Formula & Symmetry & System & Theory & Remark & Result & experiment \\
\hline
monoclinic CoAs$_2$ & - & - & r2SCAN+rVV10 & - & density 7.62 g/cm³; energy above competing phases -30 meV/atom; cohesive energy 4.01 eV/atom & density 7.479 g/cm³ (monoclinic, 300 K) \\
C4H16N10O6S & P-1 & - & r2SCAN+rVV10 & - & electron density of states mass 4.5 m_e; effective density of conduction states at 300 K 2.4e+20 per cm³; distance to the next conduction band 0.00 eV; hole mass 3.9 m_e; hole density of states mass 3.5 m_e; effective density of valence states at 300 K 1.6e+20 per cm³ & - \\
orthorhombic K2 Pd3 S4 & Fddd, No. 70 & - & DFT-r2SCAN & - & highest mode slope 5.4 cm-1/GPa; highest mode Gruneisen parameter 0.38; least Gruneisen parameter of modes from 50 cm-1 0.0; bulk modulus 25 GPa & - \\
triclinic C$_6$H$_4$ClNO$_2$ & P1, No. 1 & at 2 GPa & r2SCAN+D3(BJ) & - & lowest optical phonon at the zone centre (negative if imaginary) 84.34 cm⁻¹ & - \\
InGa3O6 & P-1 & Sn on In's site & r2SCAN with HSE06 band edges & further charges may be stable & transition level above valence band (+1/0) 3.73 eV; transition level below conduction band (+1/0) 0.03 eV & - \\
triclinic C$_6$H$_{14}$ClGdN$_{10}$O$_7$ & P$\bar{1}$, No. 2 & - & r2SCAN+rVV10 & - & bulk modulus 22 GPa & - \\
tetragonal Ga1 In1 Se4 Zn1 & I$\bar{4}$, No. 82 & at 300 K & r2SCAN+rVV10 & - & cubic forces at classical thermal displacements percent of harmonic 19; four phonon percent of heat carrying phonons scattering 8; tunnelling percent of conductivity 1 & - \\
triclinic C$_8$H$_5$F$_3$N$_2$O & P$\bar{1}$, No. 2 & - & r2SCAN+rVV10 & - & energy above hull 266 meV/atom; cohesive energy 5.14 eV/atom; density 1.79 g/cm³ & - \\